We ran PET-OMat-S (machine-learned potential) on In2BP3 (I-4m2) and found that its lowest optical phonon at the zone centre (negative if imaginary) is 57.15 cm⁻¹, its mean lattice thermal conductivity at 300 K is 9.901 W/(m K), its lattice thermal conductivity across the c axis at 300 K is 10.81 W/(m K) and its mean lattice thermal conductivity at 300 K with a single isotope of each element is 9.948 W/(m K).

When Ga2Au (Fm-3m, No. 225) (pressure: 10 GPa) is calculated with PBE+D3, the lowest optical phonon at the zone centre (negative if imaginary) is 167.2 cm⁻¹.

We ran PET-OMat-S (machine-learned potential) on YC6 (Pm-3m, No. 221) and found that its lowest optical phonon at the zone centre (negative if imaginary) is -637.6 cm⁻¹.

We ran SevenNet-0 (machine-learned potential) on MoW2VC4 (Pmm2, No. 25) and found that its lowest optical phonon at the zone centre (negative if imaginary) is 94.22 cm⁻¹.

When MoSiC2 (R3m, No. 160) is calculated with GGA-PBEsol, the lowest optical phonon at the zone centre (negative if imaginary) is 134.8 cm⁻¹.

We ran Stillinger-Weber (force field) on Cd5SeTe4 (R3m) and found that its lowest optical phonon at the zone centre (negative if imaginary) is 31.03 cm⁻¹.

We ran GGA-PBEsol on zinc blende ZnS (under uniaxial strain of -3% in the [001] direction) and found that its lowest optical phonon at the zone centre (negative if imaginary) is 279.3 cm⁻¹, its mean lattice thermal conductivity at 300 K is 41.11 W/(m K), its lattice thermal conductivity across the c axis at 300 K is 41.94 W/(m K), its lattice thermal conductivity along the c axis at 300 K is 39.44 W/(m K) and its mean lattice thermal conductivity at 300 K with a single isotope of each element is 47.84 W/(m K). In experiments on unstrained ZnS (cubic, F-43m), the thermal conductivity is 26.6 W/(m K) (single crystal, 298 K) and the thermal conductivity is 0.27 W/(cm K), or 27 W/(m K) (300 K). In experiments on unstrained ZnS (zincblende, F-43m), the thermal conductivity is 26.4 W/(m K) (273 K, mineral).

When rocksaline MoMgN2 (pressure: 8 GPa) is calculated with GGA-PBEsol, the lowest optical phonon at the zone centre (negative if imaginary) is 130.3 cm⁻¹, the mean lattice thermal conductivity at 300 K is 67.04 W/(m K), the lattice thermal conductivity across the c axis at 300 K is 82.64 W/(m K), the lattice thermal conductivity along the c axis at 300 K is 35.85 W/(m K) and the mean lattice thermal conductivity at 300 K with a single isotope of each element is 85.82 W/(m K).

We ran GGA-PBEsol on AlMoNbTi (F-43m, No. 216) and found that its lowest optical phonon at the zone centre (negative if imaginary) is 167.8 cm⁻¹.

We ran GGA-PBEsol on NiAs-type MgSe and found that its lowest optical phonon at the zone centre (negative if imaginary) is 125.9 cm⁻¹, its mean lattice thermal conductivity at 300 K is 4.991 W/(m K), its lattice thermal conductivity across the c axis at 300 K is 4.335 W/(m K), its lattice thermal conductivity along the c axis at 300 K is 6.304 W/(m K) and its mean lattice thermal conductivity at 300 K with a single isotope of each element is 5.147 W/(m K).

We ran PBEsol+D3 on LiIS3 (P63) and found that its lowest optical phonon at the zone centre (negative if imaginary) is 11.36 cm⁻¹.

We ran GGA-PBE on Ru2NbAl (P4/mmm, No. 123) and found that its lowest optical phonon at the zone centre (negative if imaginary) is 151.9 cm⁻¹.

We ran PET-OMat-S (machine-learned potential) on cubic LuH2 and found that its lowest optical phonon at the zone centre (negative if imaginary) is 979.9 cm⁻¹.

We ran GGA-PBEsol on ZnMgO2 (R-3m, No. 166) and found that its lowest optical phonon at the zone centre (negative if imaginary) is 165.1 cm⁻¹ and its lattice thermal conductivity across the c axis at 300 K is 11.42 W/(m K).

We ran GGA-PBEsol on SnCdSeTe (P3m1, No. 156) and found that its lowest optical phonon at the zone centre (negative if imaginary) is 44.81 cm⁻¹.

When Sr2ZnN2 (I4/mmm) is calculated with GGA-PBEsol, the lowest optical phonon at the zone centre (negative if imaginary) is 110.2 cm⁻¹, the mean lattice thermal conductivity at 300 K is 6.531 W/(m K), the lattice thermal conductivity across the c axis at 300 K is 5.957 W/(m K), the lattice thermal conductivity along the c axis at 300 K is 7.677 W/(m K) and the mean lattice thermal conductivity at 300 K with a single isotope of each element is 6.685 W/(m K).